Simulation summary

[r2SCAN+rVV10] Sr3NdGe4O12 (Ia-3): conventional cell volume = 2197 Å³, number of formula units Z = 8
[r2SCAN+D3(BJ)+SOC] trigonal Cu2NbAs2 (P-3m1, no. 164): conventional cell volume (Z = 1) = 79.71 Å³
[HSE06] cubic BaSrYAsO6 (F-43m, no. 216): conventional cell volume = 531.5 Å³, number of formula units Z = 4
[LDA] cubic Zr6PdIn (Pm-3, no. 200): conventional cell volume = 159.4 Å³, number of atoms in the cell = 8
[r2SCAN] orthorhombic ThMoC2 (Pnma, no. 62): conventional cell volume = 227.5 Å³, number of atoms in the cell = 16, volume per atom = 14.22 Å³
[PBE] CsMnCl3 (Pm-3m): conventional cell volume (5 atoms) = 135.0 Å³
[HISS+SOC] rhombohedral Sr3Bi2O8 (R-3m, no. 166): conventional cell volume (hexagonal axes, 39 atoms) = 648.0 Å³
[PBEsol] cubic HfNbF6 (Fm-3m, no. 225): conventional cell volume (32 atoms) = 558.0 Å³
[PET-OMAD-S (machine-learned potential)] monoclinic Si7C (Cm, no. 8): conventional cell volume (Z = 2) = 275.4 Å³, volume per atom = 17.21 Å³
[LDA] orthorhombic GaAlBAs3 (Imm2, no. 44): conventional cell volume = 228.5 Å³, number of atoms in the cell = 12, volume per atom = 19.04 Å³
[r2SCAN+SOC] monoclinic In3GaN3Sb (Pm, no. 6): conventional cell volume = 153.3 Å³, number of formula units Z = 1
[PET-OMat-S (machine-learned potential)] orthorhombic Co3Pt3Ni2 (Immm, no. 71): conventional cell volume (16 atoms) = 204.7 Å³, volume per atom = 12.80 Å³
[AM05] rhombohedral MgCdZnTe3 (R3m, no. 160): conventional cell volume (hexagonal axes) = 580.1 Å³, number of formula units Z = 3, volume per atom = 32.23 Å³
[PBEsol] cubic Ba3PbS4 (Pm-3m, no. 221): conventional cell volume (8 atoms) = 244.2 Å³
[PBE] trigonal ScCuS2 (P3m1, no. 156): conventional cell volume (4 atoms) = 73.61 Å³
[r2SCAN] cubic V6IrSn (Pm-3, no. 200): conventional cell volume (8 atoms) = 113.5 Å³
[r2SCAN] tetragonal Hf4NiAl (I422, no. 97): conventional cell volume (12 atoms) = 226.6 Å³
[r2SCAN+rVV10] monoclinic Ag7Sn3 (P21/m, no. 11): conventional cell volume = 380.2 Å³, number of atoms in the cell = 20
[r2SCAN] PdGa (P213): conventional cell volume (Z = 4) = 117.9 Å³
[MACE-MPA-0 (machine-learned potential)] tetragonal BiScAl2O6 (I-42m, no. 121): conventional cell volume (Z = 2) = 207.5 Å³
[PBEsol] orthorhombic CuAg3TiTe4 (I222, no. 23): conventional cell volume = 478.2 Å³, number of atoms in the cell = 18
[PBE+D3(BJ)] Al2SeS (R3m): conventional cell volume (hexagonal axes) = 275.3 Å³, number of formula units Z = 3
[PET-MAD-S 1.6+D3(BJ) (machine-learned potential)] trigonal GeSSe (P3m1, no. 156): conventional cell volume (Z = 1) = 63.59 Å³
[PET-OMat-S (machine-learned potential)] TaNi2Al3 (P4/mmm): conventional cell volume = 81.39 Å³, number of atoms in the cell = 6